Computed values

| Compound | Symmetry | Theory | Spin polarization of the current (negative for minority spin) [%] | Lowest plasma frequency ωp along any direction [eV] | Maximum plasma frequency over all directions [eV] | Bulk resistivity times mean free path, ρ0λ [10⁻¹⁶ Ω m²] | Resistivity × electron MFP, best axis [10⁻¹⁶ Ω m²] | Resistivity times electron mean free path along the axis where the product is largest [10⁻¹⁶ Ω m²] |
|---|---|---|---|---|---|---|---|---|
| TaIr4Al3 | P4/mmm | DFT (r2SCAN) | 0.00 | 1.29 | 5.84 | 10.6 | 7.3 | 135.9 |